Simulation summary

Na2La2Fe2Cl3 (P-3m1) by PBEsol, harmonic => top-to-bottom frequency ratio of the lowest-lying gap in the PBEsol phonon spectrum (1 when there is no gap) 1, PBEsol zero-point energy 24.9 meV atom⁻¹, vibrational entropy at 298 K (PBEsol) 344.7 J/(mol K)
iridium dioxide (IrO2) (P4_2/mnm, tetragonal) by PET-OMAD-S (machine-learned potential) => lowest ω_opt(Γ) (< 0 if imaginary) 170.0 cm⁻¹, directionally averaged linear coefficient of thermal expansion (CTE) at 300 K 2.449 ×10⁻⁶ K⁻¹, Grüneisen constant γ at 300 K 0.758, Cp at 300 K 51.90 J/(mol K), entropy at 298.15 K 49.50 J/(mol K); vs measured: linear thermal expansion coefficient 3.8 10⁻⁶/K (in the basal plane, 300 K), heat capacity 57.32 J/(mol K) (298 K), standard entropy 51 J/(mol K) (tetragonal, 298 K)
zincblende aluminum antimonide (AlSb), at 2 GPa by PET-OMAD-S (machine-learned potential) => directionally averaged linear coefficient of thermal expansion (CTE) at 300 K 1.388 ×10⁻⁶ K⁻¹, Grüneisen constant γ at 300 K 0.189, Cp at 300 K 45.14 J/(mol K), entropy at 298.15 K 65.24 J/(mol K); vs measured: AlSb (F-43m) at ambient pressure: Grüneisen parameter 0.6 (high-temperature value, thermal expansion), heat capacity 48.4 J/(mol K) (273 K), standard entropy 15.53 cal/(mol K) (298 K); AlSb (zincblende, F-43m) at ambient pressure: linear thermal expansion coefficient 3.7 10⁻⁶/K (300 K)
Nd2ThN3 (I4/mmm) by PBEsol, quasi-harmonic to first order, at constant pressure, with the electrons' part, if any => heat capacity at constant pressure at 300 K by PBEsol 135.0 J/(mol K)
Ge5Si (Imm2), temperature: 300 by self-consistent phonons (a learned potential corrected by r2SCAN, on DFT's structure as the potential relaxed it when warm) => SCPH vibrational entropy S_vib at 300 K (r2SCAN-corrected potential) 174.0 J/(mol K), dynamical stabilization temperature (SCPH, r2SCAN-corrected potential) 0.0 K, anharmonicity measure σ^A at 300 K without zero-point motion (SCPH, r2SCAN-corrected potential) 0.15
NiSbSe (P2_13, cubic) by PBEsol+DMFT at 600 K with a fixed double counting => magnetic-ion share of the DMFT DOS at the gap edge where that share is smaller (0 if gapless or if a wide band sets the gap) 0.0 %, electronic heat capacity coefficient by DMFT 4.2 mJ/(mol K²)
TaTiH3 (P4/nmm, tetragonal), element: H by PET-OMat, harmonic, at constant volume, on a structure that the potential relaxed and DFT didn't => harmonic phonon heat capacity at 298 K calculated with a machine-learned potential 54.5 J/(mol K)
ordered Al0.25In0.75Sb (P-43m, cubic) by DFT-PBEsol => directionally averaged linear coefficient of thermal expansion (CTE) at 300 K 4.875 ×10⁻⁶ K⁻¹, Grüneisen constant γ at 300 K 0.558, Cp at 300 K 47.82 J/(mol K), entropy at 298.15 K 83.16 J/(mol K)